First-principles data

triclinic Nb2S9 (P-1, triclinic), V_Nb center, crystallographic site 2i, (x, y, z) = (0.41, 0.4, 0.36) by r2SCAN+rVV10 with HSE06 band edges (remark: further charges may be stable; From another starting structure this defect rearranged the whole cell, so a lower form exists, its energies are upper limits, and its levels may be wrong) -> reorganization energy for electron capture by the q = 0 defect 0.38 eV, ⟨ħω⟩ (e⁻ capture, initial q = 0) 25 meV, emission FWHM at 300 K for electron capture in charge state 0 0.34 eV